- Y0.733Ca0.267Ge (space group No. 63), random-alloy phase: r2SCAN formation energy -0.90 eV atom⁻¹
- Cr4CdSe8 (space group No. 216): r2SCAN formation energy -0.73 eV atom⁻¹
- Zr3Hf2N4 (space group No. 164): HSE06 (remark: doubtful: it includes the strain energy of another functional's geometry) formation energy -1.65 eV atom⁻¹
- C14H20CoSi2 (space group No. 4): r2SCAN+rVV10 formation energy -0.05 eV atom⁻¹
- Hg5SSe4 (space group No. 139): LDA (remark: doubtful: it includes the strain energy of another functional's geometry) formation energy -0.12 eV atom⁻¹
- LaPS (space group No. 62): HSE06 formation energy -1.85 eV atom⁻¹
- AgCuLa2Ca2P4 (space group No. 8): SCAN+rVV10 (remark: doubtful: it includes the strain energy of another functional's geometry) formation energy -1.17 eV atom⁻¹
- Pu2FrF8 (space group No. 12): r2SCAN+U formation energy -3.88 eV atom⁻¹
- Ir5MoHf6 (space group No. 65): r2SCAN formation energy -0.90 eV atom⁻¹
- CuZr2Si (space group No. 127): r2SCAN formation energy -0.58 eV atom⁻¹
- HfMn2Cu (space group P4/mmm): HSE06 (remark: doubtful: it includes the strain energy of another functional's geometry) formation energy 0.33 eV atom⁻¹
- Sc2Sn2O7 (space group Pmmn): r2SCAN+rVV10 formation energy -2.71 eV atom⁻¹